Computed values

Nb3MoAl2C2 in P3m1 by GGA-PBEsol (remark: without LO-TO splitting) => maximum zone-center phonon frequency (no LO-TO splitting) 658 cm⁻¹
ZnInAlSe4 in I-4 by r²SCAN (remark: without LO-TO splitting) => maximum zone-center phonon frequency (no LO-TO splitting) 363 cm⁻¹
InSiTe3 in P-31m by vdW-DF2 (remark: without LO-TO splitting) => maximum zone-center phonon frequency (no LO-TO splitting) 427 cm⁻¹
pyrochlore NaSbO3 by r²SCAN (remark: without LO-TO splitting) => maximum zone-center phonon frequency (no LO-TO splitting) 822 cm⁻¹
BaZn2V2O8 in P-3 by r²SCAN (remark: without LO-TO splitting) => maximum zone-center phonon frequency (no LO-TO splitting) 995 cm⁻¹
Mg2ZrRh4Ge in P4/mmm by SevenNet-0 (machine-learned potential) (remark: without LO-TO splitting) => maximum zone-center phonon frequency (no LO-TO splitting) 329 cm⁻¹
La2W4SiGe3C2 in I4mm, under uniaxial strain of -0.8% in the [110] direction by GGA-PBEsol (remark: without LO-TO splitting) => maximum zone-center phonon frequency (no LO-TO splitting) 772 cm⁻¹
SnSi5 in P2/m by PET-OMAD-S (machine-learned potential) (remark: without LO-TO splitting) => maximum zone-center phonon frequency (no LO-TO splitting) 487 cm⁻¹
Y3AsO7 in Cmcm by r²SCAN (remark: has imaginary modes; without LO-TO splitting) => maximum zone-center phonon frequency (no LO-TO splitting) 751 cm⁻¹
Bi4O7 in P-1, biaxially strained by +1% in the (001) plane by GGA-PBEsol (remark: without LO-TO splitting) => maximum zone-center phonon frequency (no LO-TO splitting) 620 cm⁻¹
Na2GeN2 in I4/mmm, +1.5% biaxial strain in the (100) plane, other dimensions held by HSEsol (remark: without LO-TO splitting) => maximum zone-center phonon frequency (no LO-TO splitting) 995 cm⁻¹
Hf2ZrTi3N6 in C2/m, under uniaxial strain of +1.6% in the [100] direction by PET-MAD-S 1.6 (machine-learned potential) (remark: without LO-TO splitting) => maximum zone-center phonon frequency (no LO-TO splitting) 556 cm⁻¹